According to r²SCAN+U, NaLiNi(PO<sub>4</sub>)F in P2<sub>1</sub>/c has a phonon cutoff frequency of 1165 cm^-1, an ω<sub>LO</sub>,max at Γ of 1162 cm^-1, an average phonon frequency of 420 cm^-1, a Debye temperature from the mean lattice vibrational frequency of 806 K, a largest phonon DOS gap of 322 cm^-1 and a zero-point energy of 78.1 meV/atom. At the r2SCAN level, Sc<sub>5</sub>CoIn<sub>4</sub> in P4/mmm shows a log-log slope of magnetic moment versus volume of 0.71 and a bulk modulus of elasticity of 75.9 GPa.